Simulation summary

the interface of Hg0.3125Zn0.4375Cd0.25Se0.625Te0.375 with CdSe1−xTex (x = 0.125), strained to GaSb (001) was studied in HSE06+SOC, where its electron barrier from the first layer into the second equals 0.024 eV, its hole barrier from the first layer into the second equals 0.317 eV, its theoretical first layer's gap equals 0.888 eV and its theoretical second layer's gap equals 1.229 eV.